crystal  space group  theory  result
PbGe3Se4  I4/mmm, no. 139  DFT-LDA  volume of the unit cell (16 atoms) 362.6 Å³; volume per atom 22.66 Å³
BaSrSH2  C2/m, no. 12  r2SCAN meta-GGA  unit cell volume 469.7 Å³; number of formula units Z 4
Na3Y2UTe6  C2/m  r²SCAN+rVV10  unit cell volume (Z = 2) 762.0 Å³; volume per atom 31.75 Å³
V3S2  I4/mmm  rVV10  volume of the conventional unit cell (Z = 2) 152.2 Å³
A15-type V3Ge  -  B3LYP  conventional cell volume 109.9 Å³; number of formula units Z 2
Ti4InGa  C2/m, no. 12  HSE06 hybrid DFT  cell volume V 205.9 Å³; number of atoms in the cell 12
HfTa2Rh3Zn6  Cmm2  r2SCAN meta-GGA  unit-cell volume 361.4 Å³; number of atoms in the cell 24; volume per atom 15.06 Å³
LaHfCu2  P4/mmm, no. 123  PET-OMat-S (machine-learned potential)  unit-cell volume 80.75 Å³; number of atoms in the cell 4
Y3NiSb3  P-3m1, no. 164  r2SCAN meta-GGA  volume of the unit cell (14 atoms) 365.8 Å³
ZrTi3Si4  Pm, no. 6  r2SCAN meta-GGA  unit cell volume 124.3 Å³; number of formula units Z 1
La2C2Te  Cmcm, no. 63  r²SCAN+rVV10  conventional cell volume 470.8 Å³; number of atoms in the cell 20; volume per atom 23.54 Å³
TaCo2Al3  P4/mmm, no. 123  DFT (PBEsol)  unit-cell volume 77.47 Å³; number of formula units Z 1